r2SCAN+rVV10 gives Ca2PbBr6 (P-31m, no. 162) a net magnetic moment of 0.00 μB/atom.
r2SCAN meta-GGA predicts that LiTiCuZn (F-43m) has a net magnetic moment of 0.00 μB/atom.
DFT (PBE) predicts that B2 NiMn (Pm-3m) has a net magnetic moment of 2.16 μB/atom.
r2SCAN meta-GGA gives KBeF3 (P212121) a net magnetic moment of 0.00 μB/atom.